Simulation summary

According to DFT (r2SCAN), Sc3MnRh4 [No. 166] has an unscreened Drude ħω_p of 4.23 eV, an unscreened plasma energy (minimum over polarisation directions) of 4.14 eV, an energy of the lowest plasmon mode of 10.39 eV, a plasmonic quality factor −ε1/ε2 at 633 nm of 0.37, a solar absorptance of an opaque sample of 42 % and a T_vis of a 10 nm film of 35 %.

According to DFT (r2SCAN), Y6Pd5Sn [Cmmm] has an unscreened Drude ħω_p of 3.75 eV, an unscreened plasma energy (minimum over polarisation directions) of 3.62 eV, an energy of the lowest plasmon mode of 11.27 eV, a plasmonic quality factor −ε1/ε2 at 633 nm of 0.26, a solar absorptance of an opaque sample of 42 % and a T_vis of a 10 nm film of 47 %.